We ran DFT (r2SCAN) on FeNi₂(310) surface in C2/m (FeNi₂-terminated, with FeNi₂ beneath) and found that its m_loc of the uppermost Fe sites is 3.22 μ_B and its m_loc of the uppermost Ni sites is 0.83 μ_B. We ran r2SCAN+U on AgV(SO₄)₂(101̄4) surface in R3̄ (O-terminated, with O and O beneath) and found that its m_loc of the uppermost V sites is 1.53 μ_B. When Fe₂Rh₄ZnGa(001) surface in P4/mmm (terminated by a half-occupied layer of FeZn, with 2 Rh beneath) is calculated with DFT (r2SCAN), the m_loc of the uppermost Fe sites is 3.45 μ_B and the m_loc of the uppermost Rh sites is 0.68 μ_B. We ran r2SCAN+U on SrCaCo(PO₄)₂(010) surface in P1̄ (O-terminated, with O (out of PO), a half-occupied layer of O, P (out of PO) and Co beneath) and found that its m_loc of the uppermost Co sites is 2.50 μ_B. We ran r2SCAN+U on BaMgNiF₆(101̄2) surface in P3̄1c (terminated by 4 F, with MgNi beneath) and found that its m_loc of the uppermost Ni sites is 1.71 μ_B. We ran r2SCAN+U+rVV10 on CoPO₃F·3H₂O(101) surface in P1̄ (terminated by 2 H (out of OH₂), with O, FH, O (out of OH₂) and OH beneath) and found that its m_loc of the uppermost Co sites is 2.62 μ_B. When CuSb₆O₈(SO₄)₂(001) surface in P1̄ (O-terminated, with O and S beneath) is calculated with r2SCAN+rVV10, the m_loc of the uppermost Cu sites is 0.66 μ_B. We ran r2SCAN+U on the (001) surface of ScCrO3 in Pnma (ending in O over 2 O and Sc) and found that its m_loc of the uppermost Cr sites is 2.31 μ_B. We ran DFT (r2SCAN) on L21 Ni₂MnGa(100) surface (terminated by a half-occupied layer of MnGa, with 2 Ni beneath) and found that its m_loc of the uppermost Mn sites is 4.04 μ_B and its m_loc of the uppermost Ni sites is 0.58 μ_B. We ran DFT (r2SCAN) on the (010) surface of BaMn3(PO4)3 in Imma (ending in half a plane of O over half a plane of BaPO2, half a plane of O and MnO2) and found that its m_loc of the uppermost Mn sites is 3.89 μ_B. We ran r2SCAN+U on the (001) surface of BaMnP2O7 in P21/c (ending in O over Ba) and found that its m_loc of the uppermost Mn sites is 4.02 μ_B. We ran r2SCAN+rVV10 on LiEuSb(100) surface in Pnma (terminated by a half-occupied layer of Eu, with Li beneath) and found that its m_loc of the uppermost Eu sites is 6.96 μ_B.